Computed values

Calculations on a nickel (001) coating on yttrium orthoaluminate (001) with r2SCAN+rVV10 yield an interfacial spacing d of 1.64 Å.

With r2SCAN+rVV10, we obtain for a lead (111) coating on β-silicon nitride-type silicon nitride (10−10) an interfacial spacing d of 2.36 Å.

With r2SCAN+rVV10, we obtain for Mg(0001) on HfC(110) (rock salt structure) an interfacial spacing d of 2.09 Å.

Calculations on an aluminum (001) coating on polar orthorhombic hafnia-type hafnium oxide (100) with r2SCAN+rVV10 yield an interfacial spacing d of 1.51 Å.

With r2SCAN+rVV10, we obtain for single-layer molybdenum disulfide on a tantalum nitride (100) electrode a height of the monolayer above the substrate surface of 2.67 Å, a contact work function of 3.14 eV and a vacuum level shift on adding the 2D layer of 1.42 eV.

With r2SCAN+rVV10, we obtain for a rhodium (111) coating on lanthanum scandate (100) an interfacial spacing d of 1.75 Å.

With r2SCAN+rVV10, we obtain for Pt(001) on TiO2(110) (brookite structure) an interfacial spacing d of 2.02 Å.

With r2SCAN+rVV10, we obtain for a platinum (111) coating on La-terminated lanthanum oxyorthosilicate (010) an interfacial spacing d of 2.34 Å.

With r2SCAN+rVV10, we obtain for a molybdenum (110) coating on corundum-type indium oxide (01−12) (remark: the interface didn't stay intact) an interfacial spacing d of 1.25 Å.

Calculations on a zirconium (0001) coating on calcium fluoride (111) with r2SCAN+rVV10 yield an interfacial spacing d of 2.45 Å.

Calculations on a ruthenium (0001) coating on polar orthorhombic hafnia-type hafnium oxide (110) with r2SCAN+rVV10 yield an interfacial spacing d of 2.08 Å.